DFT results

With r²SCAN+U, we obtain for CaF8MnZn2 (I-4) a net magnetic moment of 5.00 μB/formula unit.
Calculations on C15 Co2Yb with hybrid DFT (HSE06) yield a magnetic moment per formula unit of 3.03 μB.
Calculations on BaS3Ti (Pnma) with r²SCANh yield a net magnetic moment per formula unit of 0.00 μB.
Calculations on CrO4Zn (Cmcm) with DFT (r2SCAN) yield a magnetic moment of 0.00 μB per formula unit.
With r²SCAN+U, we obtain for FeO6ReSr2 (C2/m) a total spin moment per formula unit of 3.0 μB.
Calculations on Co4Pd3 (R-3m) with DFT (r2SCAN) yield a net moment of 8.65 μB/formula unit.
With DFT (r2SCAN), we obtain for VPd3 (Pm-3m) (remark: other calculations of this phase find no net moment) a magnetic moment of 1.40 μB/formula unit.
With DFT (r2SCAN), we obtain for pyrochlore iridate Ir2O7Y2 a magnetic moment of 2.00 μB/formula unit.
Calculations on IrO7Y3 (Cmcm) with DFT (r2SCAN) yield a magnetic moment of 0.00 μB/formula unit.
With r²SCAN+U, we obtain for CaPuF6 (R-3m) a net moment of 4.0 μB per formula unit.
Calculations on As2Au5Ti2 (Cm) with r²SCAN+rVV10 yield a total spin moment of 0.00 μB/formula unit.
With DFT (r2SCAN), we obtain for antiperovskite Fe3NNi a net moment per formula unit of 8.87 μB.
With r²SCAN+rVV10, we obtain for CrSSe (P3m1) (remark: another spin order may be lower) a total magnetic moment per formula unit of 2.21 μB.
With DFT (r2SCAN), we obtain for MnO4W (Cmmm) (remark: another spin order may be lower) a total spin moment of 4.39 μB per formula unit.
With AM05, we obtain for CoMn2Sn (F-43m) (remark: doubtful: the run may have ended in a false, metastable or unconverged electronic or spin state; other calculations of this phase find no net moment) a total spin moment of 7.79 μB/formula unit.
Calculations on Cu2Ni5Pd (I4/mmm) with PBEsol+SOC (remark: another spin order may be lower) yield a magnetic moment per formula unit of 2.76 μB.
Calculations on half-Heusler CrNiSb with DFT-PBE yield a magnetic moment of 3.01 μB per formula unit.
With DFT (LDA), we obtain for AuCo4Sn5 (P4/mmm) (remark: another spin order may be lower) a magnetic moment per formula unit of 1.37 μB.
With hybrid DFT (HSE06), we obtain for Li6S2Te (Immm) a magnetic moment per formula unit of 0.00 μB.
Calculations on BiInTe2 (R-3m) with r²SCAN+rVV10 yield a net magnetic moment of 0.00 μB per formula unit.
With DFT (r2SCAN), we obtain for Cr2LiO4 (P2_1/c) a magnetic moment of 0.00 μB per formula unit.
With DFT (r2SCAN), we obtain for Bi6NiRh2 (Pnnm) a total spin moment of 0.00 μB per formula unit.
Calculations on KLaO4Tc (P4/nmm) with r²SCAN+rVV10 yield a net moment per formula unit of 0.00 μB.
With r²SCAN+rVV10, we obtain for BiC2Ti3 (P6_3/mmc) a net moment of 0.00 μB per formula unit.
Calculations on Cs2O4Ru (C2/m) with r²SCAN+rVV10 yield a magnetic moment of 0.00 μB/formula unit.
With DFT (r2SCAN), we obtain for LiSc2Rh3 (P4/mmm) a magnetic moment of 0.00 μB per formula unit.
With DFT (r2SCAN), we obtain for Re4Fe2PdNi3 (P4mm) (remark: another spin order may be lower) a net moment per formula unit of 4.64 μB.
Calculations on Cl2CrO2Ti (Pmm2) with r²SCAN+rVV10 (remark: another spin order may be lower) yield a net magnetic moment per formula unit of 4.00 μB.
Calculations on Mo2O11Ta2 (R-3m) with DFT (r2SCAN) yield a net moment of 0.00 μB per formula unit.
With DFT (r2SCAN), we obtain for BiCuTi (P6_3/mmc) (remark: another spin order may be lower) a magnetic moment of 1.18 μB per formula unit.
Calculations on Co2Fe4NiPd (Pmma) with MS2 (remark: another spin order may be lower) yield a net magnetic moment per formula unit of 15.47 μB.
With DFT (r2SCAN), we obtain for AsNi5Sn (P4/mmm) a total magnetic moment of 0.00 μB per formula unit.